| compound | symmetry | theory | result |
|---|---|---|---|
| HgBe2Te3 | I-4m2 | r2SCAN | density ρ 6.28 g/cm³; E_hull (compound itself excluded from the hull) 52 meV/atom; crystal binding energy relative to isolated atoms 2.80 eV/atom |
| Al3In3P2Bi3Sb | Pmm2 | r2SCAN | density ρ 5.688 g/cm³; mean nearest-neighbour (NN) spacing 2.600 Å; lattice constant a 4.346 Å; lattice constant b 13.30 Å; lattice constant c 6.243 Å; avg. NN distance at the Bi site (4 neighbors) 2.788 Å |